Computed values

Within PBEsol, WCrO6 (P4/mmm, No. 123) is found to have a cell volume of 102.4 Å³, a number of atoms in the cell of 8 and a volume per atom of 12.80 Å³.
BiScO4 (P2/c, No. 13) was studied in r2SCAN+rVV10, where its cell volume equals 150.0 Å³ and its number of formula units Z equals 2.
TiNb2N3 (P4/mmm) was studied in PBEsol, where its unit-cell volume equals 121.6 Å³ and its number of formula units Z equals 2.
Within SevenNet-l3i5 (machine-learned potential), IrRh3P8 (P1, No. 1) is found to have a unit-cell volume (Z = 1) of 184.5 Å³ and a volume per atom of 15.37 Å³.
Within PET-OMat-S (machine-learned potential), MnAu2Ga (Fm-3m) is found to have a cell volume of 266.2 Å³ and a number of formula units Z of 4.
Within r2SCAN+U, BiMg30MnO32 (P4/mmm, No. 123) is found to have a unit-cell volume (64 atoms) of 622.7 Å³.
Within PBEsol, Pd10Pb2BiSb (I4/mmm, No. 139) is found to have a volume of the conventional unit cell (Z = 2) of 496.9 Å³ and a volume per atom of 17.75 Å³.
Co2Be9Si (P-4m2, No. 115) was studied in r²SCAN, where its cell volume (12 atoms) equals 96.72 Å³.